First-principles data

Task: estimate the r²SCAN+rVV10 shifted to the HSE06 gap result for Ba4AsNI2 in P2/m.
Answer: n(0) 2.37, clamped-ion dielectric permittivity ε(∞) 5.61, optical constant n at 589 nm 2.69, birefringence Δn at long wavelengths 0.040, birefringence at a wavelength of 589 nm 0.082 and energy at which direct absorption first reaches 1 per micrometre 1.77 eV

Q: What does r²SCAN+rVV10 shifted to the HSE06 gap give for C10H12La2O16 in P21/c?
A: The n(0) is 1.65, the clamped-ion dielectric permittivity ε(∞) is 2.73, the optical constant n at 589 nm is 1.67, the birefringence Δn at long wavelengths is 0.118, the birefringence at a wavelength of 589 nm is 0.124 and the constringence is 55.

Task: estimate the r²SCAN+U shifted to the HSE06 gap result for K2MnSnF6 in R-3.
Answer: n(0) 1.62, clamped-ion dielectric permittivity ε(∞) 2.62, optical constant n at 589 nm 1.65, birefringence Δn at long wavelengths 0.004, birefringence at a wavelength of 589 nm 0.011 and constringence 24

Q: What does r²SCAN+U shifted to the HSE06 gap give for CrNbF6 in P-1?
A: The n(0) is 1.64, the clamped-ion dielectric permittivity ε(∞) is 2.70, the optical constant n at 589 nm is 1.75, the birefringence Δn at long wavelengths is 0.185, the birefringence at a wavelength of 589 nm is 0.357 and the energy at which direct absorption first reaches 1 per micrometre is 2.56 eV.

Q: What does r²SCAN shifted to the HSE06 gap + SOC give for FrPbAs in R3m?
A: The n(0) is 3.53, the clamped-ion dielectric permittivity ε(∞) is 12.5, the optical constant n at 589 nm is 3.62, the birefringence Δn at long wavelengths is 0.517, the birefringence at a wavelength of 589 nm is 0.598 and the energy at which direct absorption first reaches 1 per micrometre is 0.52 eV.

Q: What does r²SCAN shifted to the HSE06 gap give for Li4Ca3Sn2N6 in C2/m?
A: The n(0) is 2.29, the clamped-ion dielectric permittivity ε(∞) is 5.23, the optical constant n at 589 nm is 2.44, the birefringence Δn at long wavelengths is 0.114, the birefringence at a wavelength of 589 nm is 0.147 and the energy at which direct absorption first reaches 1 per micrometre is 2.62 eV.

Task: estimate the r²SCAN shifted to the HSE06 gap + SOC result for RbLiPb2Br6 in R3.
Answer: n(0) 2.09, clamped-ion dielectric permittivity ε(∞) 4.35, optical constant n at 589 nm 2.25, birefringence Δn at long wavelengths 0.004, birefringence at a wavelength of 589 nm 0.000 and energy at which direct absorption first reaches 1 per micrometre 2.54 eV

Task: estimate the r²SCAN+rVV10 shifted to the HSE06 gap result for C4H7InO5 in Cmcm.
Answer: n(0) 1.57, clamped-ion dielectric permittivity ε(∞) 2.46, optical constant n at 589 nm 1.58, birefringence Δn at long wavelengths 0.111, birefringence at a wavelength of 589 nm 0.117 and constringence 58

Task: estimate the r²SCAN+rVV10 shifted to the HSE06 gap result for C4H8BF4LiO in P21/c.
Answer: n(0) 1.45, clamped-ion dielectric permittivity ε(∞) 2.10, optical constant n at 589 nm 1.46, birefringence Δn at long wavelengths 0.019, birefringence at a wavelength of 589 nm 0.020 and constringence 91

Q: What does r²SCAN+rVV10 shifted to the HSE06 gap give for orthorhombic PbCl2?
A: The n(0) is 2.18, the clamped-ion dielectric permittivity ε(∞) is 4.75, the optical constant n at 589 nm is 2.26, the birefringence Δn at long wavelengths is 0.027, the birefringence at a wavelength of 589 nm is 0.029 and the constringence is 22.
When it is measured, the refractive index is 2.2172 (cotunnite, at 589 nm, anisotropic crystal) and the electronic permittivity is 4.5 (square of refractive index).

Q: What does r²SCAN+rVV10 shifted to the HSE06 gap give for Na2RaP2 in I4/mmm?
A: The n(0) is 2.76, the clamped-ion dielectric permittivity ε(∞) is 7.63, the optical constant n at 589 nm is 2.75, the birefringence Δn at long wavelengths is 0.314, the birefringence at a wavelength of 589 nm is 0.257 and the energy at which direct absorption first reaches 1 per micrometre is 1.15 eV.

Task: estimate the r²SCAN+rVV10 shifted to the HSE06 gap result for Na8SnSb4 in Fd-3m.
Answer: n(0) 2.78, clamped-ion dielectric permittivity ε(∞) 7.74, optical constant n at 589 nm 3.21, energy at which direct absorption first reaches 1 per micrometre 0.83 eV, calculated absorption onset relative to the band gap 0.04 eV and energy at which direct absorption first reaches 10 per micrometre 2.30 eV

Q: What does r²SCAN+rVV10 shifted to the HSE06 gap give for C4H12N14O2 in P21/c?
A: The n(0) is 1.75, the clamped-ion dielectric permittivity ε(∞) is 3.07, the optical constant n at 589 nm is 1.79, the birefringence Δn at long wavelengths is 0.333, the birefringence at a wavelength of 589 nm is 0.357 and the constringence is 24.

Task: estimate the r²SCAN+rVV10 shifted to the HSE06 gap result for Rb2CeBiSe4 in P2/m.
Answer: n(0) 2.32, clamped-ion dielectric permittivity ε(∞) 5.36, optical constant n at 589 nm 2.43, birefringence Δn at long wavelengths 0.170, birefringence at a wavelength of 589 nm 0.212 and energy at which direct absorption first reaches 1 per micrometre 4.09 eV

Q: What does r²SCAN shifted to the HSE06 gap give for GdDyO2(OH)2 in Pm?
A: The n(0) is 1.86, the clamped-ion dielectric permittivity ε(∞) is 3.45, the optical constant n at 589 nm is 1.88, the birefringence Δn at long wavelengths is 0.050, the birefringence at a wavelength of 589 nm is 0.052 and the constringence is 49.

Task: estimate the r²SCAN shifted to the HSE06 gap result for PdCl3 in C2/c.
Answer: n(0) 3.34, clamped-ion dielectric permittivity ε(∞) 11.2, birefringence Δn at long wavelengths 1.152, birefringence at a wavelength of 589 nm 1.171 and energy at which direct absorption first reaches 1 per micrometre 1.52 eV

Task: estimate the r²SCAN+rVV10 shifted to the HSE06 gap result for C16H15 in P-1.
Answer: n(0) 2.15, clamped-ion dielectric permittivity ε(∞) 4.61, birefringence Δn at long wavelengths 0.072, birefringence at a wavelength of 589 nm 2.423 and energy at which direct absorption first reaches 1 per micrometre 1.42 eV

Q: What does r²SCAN+U shifted to the HSE06 gap give for Fe(SeO4)F in P-1?
A: The n(0) is 1.81, the clamped-ion dielectric permittivity ε(∞) is 3.28, the optical constant n at 589 nm is 1.86, the birefringence Δn at long wavelengths is 0.050, the birefringence at a wavelength of 589 nm is 0.065 and the constringence is 23.

Task: estimate the r²SCAN shifted to the HSE06 gap result for MgMn2S4 in Imma.
Answer: n(0) 2.99, clamped-ion dielectric permittivity ε(∞) 8.93, optical constant n at 589 nm 3.65, birefringence Δn at long wavelengths 0.339, birefringence at a wavelength of 589 nm 1.070 and energy at which direct absorption first reaches 1 per micrometre 1.14 eV

Q: What does r²SCAN+U shifted to the HSE06 gap give for Zn2VO4 in P4122?
A: The n(0) is 2.16, the clamped-ion dielectric permittivity ε(∞) is 4.67, the optical constant n at 589 nm is 2.25, the birefringence Δn at long wavelengths is 0.067, the birefringence at a wavelength of 589 nm is 0.090 and the constringence is 14.

Task: estimate the r²SCAN+rVV10 shifted to the HSE06 gap result for Te6O11Cl2 in Cmcm.
Answer: n(0) 2.22, clamped-ion dielectric permittivity ε(∞) 4.93, optical constant n at 589 nm 2.31, birefringence Δn at long wavelengths 0.087, birefringence at a wavelength of 589 nm 0.104 and constringence 19

Task: estimate the r²SCAN shifted to the HSE06 gap result for RhPTe in P21/c.
Answer: n(0) 4.41, clamped-ion dielectric permittivity ε(∞) 19.5, optical constant n at 589 nm 5.02, birefringence Δn at long wavelengths 0.323, birefringence at a wavelength of 589 nm 0.813 and energy at which direct absorption first reaches 1 per micrometre 1.07 eV

Q: What does r²SCAN shifted to the HSE06 gap give for RbCr3S3 in P63/m?
A: The n(0) is 2.60, the clamped-ion dielectric permittivity ε(∞) is 6.75, the optical constant n at 589 nm is 3.32, the birefringence Δn at long wavelengths is 0.427, the birefringence at a wavelength of 589 nm is 1.897 and the energy at which direct absorption first reaches 1 per micrometre is 1.88 eV.

Task: estimate the r²SCAN shifted to the HSE06 gap result for Sm3WO6(BO3) in P63.
Answer: n(0) 2.02, clamped-ion dielectric permittivity ε(∞) 4.06, optical constant n at 589 nm 2.06, birefringence Δn at long wavelengths 0.035, birefringence at a wavelength of 589 nm 0.040 and constringence 36

Task: estimate the r²SCAN shifted to the HSE06 gap result for Ba3Mo2O6N2 in R-3m.
Answer: n(0) 2.07, clamped-ion dielectric permittivity ε(∞) 4.28, optical constant n at 589 nm 2.12, birefringence Δn at long wavelengths 0.235, birefringence at a wavelength of 589 nm 0.269 and constringence 26

Task: estimate the r²SCAN+rVV10 shifted to the HSE06 gap result for Rb2TiVS4 in Fddd.
Answer: n(0) 2.15, clamped-ion dielectric permittivity ε(∞) 4.63, optical constant n at 589 nm 2.31, birefringence Δn at long wavelengths 0.460, birefringence at a wavelength of 589 nm 0.833 and energy at which direct absorption first reaches 1 per micrometre 1.86 eV

Q: What does r²SCAN+rVV10 shifted to the HSE06 gap give for C4H8CaO10P2 in P2/c?
A: The n(0) is 1.60, the clamped-ion dielectric permittivity ε(∞) is 2.55, the optical constant n at 589 nm is 1.61, the birefringence Δn at long wavelengths is 0.096, the birefringence at a wavelength of 589 nm is 0.100 and the constringence is 69.

Task: estimate the r²SCAN+rVV10 shifted to the HSE06 gap result for La2SiAt2 in P-3m1.
Answer: n(0) 3.50, clamped-ion dielectric permittivity ε(∞) 12.2, optical constant n at 589 nm 2.51, birefringence Δn at long wavelengths 0.811, birefringence at a wavelength of 589 nm 0.499 and energy at which direct absorption first reaches 1 per micrometre 0.68 eV

Q: What does r²SCAN shifted to the HSE06 gap give for BaVS3 in Cmc21?
A: The n(0) is 2.68, the clamped-ion dielectric permittivity ε(∞) is 7.18, the optical constant n at 589 nm is 3.25, the birefringence Δn at long wavelengths is 0.248, the birefringence at a wavelength of 589 nm is 0.820 and the energy at which direct absorption first reaches 1 per micrometre is 1.96 eV.

Q: What does r²SCAN+rVV10 shifted to the HSE06 gap give for LaAuS2 in Pnnm?
A: The n(0) is 2.62, the clamped-ion dielectric permittivity ε(∞) is 6.89, the optical constant n at 589 nm is 2.89, the birefringence Δn at long wavelengths is 0.195, the birefringence at a wavelength of 589 nm is 0.324 and the energy at which direct absorption first reaches 1 per micrometre is 2.36 eV.

Task: estimate the r²SCAN+rVV10 shifted to the HSE06 gap result for LaZn3Sb3 in P63/mmc.
Answer: n(0) 4.07, clamped-ion dielectric permittivity ε(∞) 16.5, optical constant n at 589 nm 4.85, birefringence Δn at long wavelengths 0.048, birefringence at a wavelength of 589 nm 0.651 and energy at which direct absorption first reaches 1 per micrometre 0.71 eV

Task: estimate the r²SCAN shifted to the HSE06 gap result for LaP6N12H4 in Aem2.
Answer: n(0) 2.19, clamped-ion dielectric permittivity ε(∞) 4.81, optical constant n at 589 nm 2.07, birefringence Δn at long wavelengths 0.134, birefringence at a wavelength of 589 nm 0.254 and energy at which direct absorption first reaches 1 per micrometre 1.39 eV